Computed values

r²SCAN run on alpha-tantalum oxide phosphate, T/K = 600 finished: frequency below which phonons contribute 50% of κL = 91 cm^-1, frequency below which phonons contribute 90% of κL = 654 cm^-1
r²SCAN run on SrCaSn2O6 (space group Pmc21, no. 26), T/K = 300 finished: frequency below which phonons contribute 50% of κL = 70 cm^-1, frequency below which phonons contribute 90% of κL = 238 cm^-1
r²SCAN run on Ba2RhO3F (space group P4/nmm, no. 129), T/K = 300 finished: frequency below which phonons contribute 50% of κL = 52 cm^-1, frequency below which phonons contribute 90% of κL = 263 cm^-1
r²SCAN+U run on Ruddlesden-Popper K3Ni2F7, T/K = 300 finished: frequency below which phonons contribute 50% of κL = 70 cm^-1, frequency below which phonons contribute 90% of κL = 249 cm^-1
r²SCAN run on AgP3O9 (space group C2221, no. 20), T/K = 300 finished: frequency below which phonons contribute 90% of κL = 250 cm^-1
r²SCAN+U run on rutile NiF2 (space group P42/mnm), at 600 K finished: frequency below which phonons contribute 50% of κL = 108 cm^-1, frequency below which phonons contribute 90% of κL = 226 cm^-1
r²SCAN run on CuRhSnS4 (space group Imma, no. 74), T/K = 600 finished: frequency below which phonons contribute 50% of κL = 44 cm^-1, frequency below which phonons contribute 90% of κL = 118 cm^-1
r²SCAN run on CsHf2(PO4)3 (space group R-3c, no. 167), T/K = 600 finished: frequency below which phonons contribute 50% of κL = 59 cm^-1, frequency below which phonons contribute 90% of κL = 186 cm^-1
r²SCAN+U run on PbFeO(BO3) (space group Pnma), at 300 K finished: frequency below which phonons contribute 50% of κL = 38 cm^-1, frequency below which phonons contribute 90% of κL = 198 cm^-1
r²SCAN run on CaMgSe2 (space group R-3m), at 300 K finished: frequency below which phonons contribute 50% of κL = 87 cm^-1, frequency below which phonons contribute 90% of κL = 149 cm^-1
r²SCAN+U run on wurtzite cobaltous oxide (space group P63mc, no. 186), T/K = 300 finished: frequency below which phonons contribute 50% of κL = 85 cm^-1, frequency below which phonons contribute 90% of κL = 153 cm^-1
r²SCAN run on ZnBeO2 (space group I-42d, no. 122), T/K = 300 finished: frequency below which phonons contribute 50% of κL = 78 cm^-1, frequency below which phonons contribute 90% of κL = 176 cm^-1
r²SCAN run on LaSi3N5 (space group P212121, no. 19), T/K = 300 finished: frequency below which phonons contribute 50% of κL = 59 cm^-1, frequency below which phonons contribute 90% of κL = 317 cm^-1
r²SCAN run on MgSi23 (space group Pm-3n, no. 223), T/K = 300 finished: frequency below which phonons contribute 50% of κL = 99 cm^-1, frequency below which phonons contribute 90% of κL = 237 cm^-1
r²SCAN run on Ba2Cu7(AsO4)6 (space group P-1, no. 2), T/K = 300 finished: frequency below which phonons contribute 50% of κL = 38 cm^-1, frequency below which phonons contribute 90% of κL = 144 cm^-1
r²SCAN run on CdBeSe2 (space group Cm, no. 8), T/K = 600 finished: frequency below which phonons contribute 50% of κL = 33 cm^-1, frequency below which phonons contribute 90% of κL = 111 cm^-1